First-principles data

When Re2N (space group P63/mmc) is calculated with r2SCAN, with independent particles, the film's extinction coefficient k at 365 nm is 2.45 and the film's refractive index n at 365 nm is 3.91.
When Cs2Np2S5 (space group Cmce) is calculated with r2SCAN+rVV10, the mean Bader basin volume (Cs) is 35.9 Å³, the mean Bader basin volume (Np) is 18.7 Å³ and the mean Bader basin volume (S) is 27.4 Å³.
We ran DFT-HSE06 on AlGaTa2O8 (space group Cm) and found that its volume is 12.1 Å³ per atom.
When Cu3Ga3Te4Se2 (space group C2) is calculated with perturbation theory (r2SCAN), the electronic permittivity, as AMSET was given it is 11.0.
We ran DFT (LDA) on MgZn2Be3As3H3 (space group R3) (remark: doubtful: it includes the strain energy of another functional's geometry) and found that its energy of mixing from MgBeAsH and ZnBeAsH in the P3m1 structure is 5.402 meV/atom.
When the Dy-Ni-Al compound DyNiAl (space group P-62m, no. 189) is calculated with DFT-r2SCAN, the colour CIELAB (L*) is 79, the colour CIELAB (a*) is -2, the colour CIELAB (b*) is -1 and the colour CIELAB (C*) is 2.
When RbMnSbTe3 (space group P21/m) is calculated with r2SCAN+rVV10, the electron mass (along b) is 0.16 m_e, the electron mass (at 14° from the normal to the bc plane) is 0.72 m_e and the electron mass (at 14° from c) is 2.8 m_e.
We ran DFT-r2SCAN on the Mn-Ni-Cu-Zn compound MnNiCuZn (space group F-43m, no. 216) and found that its states at the Fermi level is 0.49 per eV per atom.
When the indium(001)/monolayer zirconium disulfide junction is calculated with r2SCAN+rVV10, the unrelaxed work of separation is 0.553 J/m², the spacing is 2.896 Å, the work function of the contact is 4.069 eV and the change of vacuum level on adding the sheet is 1.204 eV.
When the (001) facet of calcium gold germanide CaAu2Ge2 (space group I4/mmm, no. 139) (top layer half a layer of Au, then Ge) is calculated with DFT-r2SCAN, the work function is 4.71 eV.
When Ge2SiSe4 (space group P2_1/c, no. 14) is calculated with r2SCAN+rVV10, the mean phonon frequency (Ge) is 118 cm-1, the mean phonon frequency (Si) is 366 cm-1 and the mean phonon frequency (Se) is 135 cm-1.
When the cesium palladium bromide Cs2PdBr4 (space group P4/mmm, no. 123) is calculated with DFT-HSE06, the theoretical least direct gap is 2.82 eV, the theoretical band gap with spin-orbit coupling is 2.68 eV and the theoretical least direct gap with spin-orbit coupling is 2.68 eV.
When MnPuO4(OH)2 (space group Cm, no. 8) is calculated with r2SCAN+U, the electrons per atom (filled shells, Mn 3d) is 4.8, the band centre from the valence band top (filled shells, Mn 3d) is -3.32 eV, the electrons per atom (filled shells, Pu 6d) is 1.6, the band centre from the valence band top (filled shells, Pu 6d) is -3.80 eV, the electrons per atom (filled shells, Pu 5f) is 4.7 and the band centre from the valence band top (filled shells, Pu 5f) is -2.41 eV.
When AuTiS2 (space group P63/mmc) is calculated with DFT-r2SCAN, the field gradient Vzz (Ti) is -3.97 ×10²¹ V/m², the field gradient's asymmetry (Ti) is 0.00, the quadrupole coupling size (Ti) is 23.7 MHz, the highest NQR line (Ti) is 5.08 MHz, the field gradient Vzz (S) is 5.93 ×10²¹ V/m² and the field gradient's asymmetry (S) is 0.00.
We ran r2SCAN+rVV10 on Sc4Mn4Si3Ge (space group Pm, no. 6) and found that its density of states within about 0.4 eV of the Fermi level is 0.701 states/eV per atom, its spin polarisation near the Fermi level is -25.45 % and its largest spin moment on one atom is 3.708 μB.
We ran r2SCAN+rVV10 on C11H10ClN3O (space group P-1, no. 2) and found that its formation energy is -0.07 eV per atom.
We ran DFT-r2SCAN on TaW3B4 (space group Imm2) and found that its theoretical band gap is 0.00 eV.
We ran r2SCAN+rVV10 on the lithium thallium thorium selenide LiTlThSe3 (space group Cmcm, no. 63) and found that its field gradient Vzz (Th) is -14.6 ×10²¹ V/m², its field gradient's asymmetry (Th) is 0.80, its quadrupole coupling size (Th) is 1095 MHz and its highest NQR line (Th) is 299 MHz.
When the lanthanum silver selenide La5AgSe8 (space group I-4, no. 82) is calculated with r2SCAN+rVV10, the electron effective mass is 0.83 electron masses.
We ran rev-vdW-DF2 on the (10-10) facet of Sc-Pt-Ag compound Sc3Pt2Ag3 (space group P-62m, no. 189) (18.8 Å slab) and found that its work function is 3.87 eV.
When Cs2HgPo (space group Fm-3m) is calculated with r2SCAN + SOC, the valence split off energy is 1.96 eV, the valence spin splitting is 0.00 meV, the valence spin splitting coefficient α is 0.00 eV Å, the conduction spin splitting is 0.00 meV and the conduction spin splitting coefficient α is 0.00 eV Å.
We ran r2SCAN+rVV10 on Al4Ge9SiO26 (space group P1, no. 1) and found that its density is 5.62 g/cm³, its energy above competing phases is 40 meV/atom and its cohesive energy is 5.58 eV/atom.
In experiments on PdTe2 (P-3m1), the formation enthalpy is -75.75 kJ/mol, or -0.2617 eV/atom (298.15 K, solution calorimetry). We ran optB88-vdW on 1T-PdTe2 and found that its formation energy is -0.32 eV per atom.
When the (10-14) facet of cobalt aluminum titanium oxide Co3AlTiO8 (space group R-3m, no. 166) (ISPIN = 1) is calculated with DFT-r2SCAN, the surface energy is 1.59 J/m².
We ran phonons at Γ and the response to a field (r2SCAN+rVV10) on InGeSe (space group R-3m, no. 166) and found that its static permittivity, as AMSET was given it is 11.5 and its polar phonon's effective energy is 24 meV.
When RuPdGe2Si2 (space group R-3m, no. 166) is calculated with DFT-PBEsol, the formation energy is -0.21 eV per atom.
When Fe3Rh4Al (space group Pmmm) is calculated with DFT-r2SCAN, the interband ε2 (0.5 eV) is 36, the interband ε2 (0.75 eV) is 21, the interband ε2 (1 eV) is 21, the interband ε2 (1.25 eV) is 24, the interband ε2 (1.5 eV) is 26 and the interband ε2 (2 eV) is 27.
When the niobium molybdenum tin germanide Nb3Mo3SnGe (space group R3, no. 146) is calculated with vdW-DF3-opt1, the density of states within about 0.2 eV of the Fermi level is 0.412 states/eV per atom.
We ran DFT-r2SCAN on the Sr-Pd-In compound Sr2Pd5In4 (space group Fmmm, no. 69) and found that its mean Bader charge (Sr) is 1.42 e, its mean Bader charge (Pd) is -0.75 e and its mean Bader charge (In) is 0.23 e.
When La2Cr2Si2C (space group I4/mmm, no. 139) is calculated with r2SCAN+rVV10, the formation energy is -0.43 eV per atom.
When K2NiF4-type Ba2ZrS4(101) on top of rhombohedral SnSb2Te4(0001) is calculated with r2SCAN+rVV10 with HSE06 band edges, the valence offset (film less substrate) is -0.79 eV and the conduction offset (film less substrate) is 0.35 eV.
When the copper zinc aluminum selenide CuZn2AlSe4 (space group I-42m, no. 121) is calculated with PET-OMat-S (machine-learned potential), the volume is 22.9 Å³ per atom.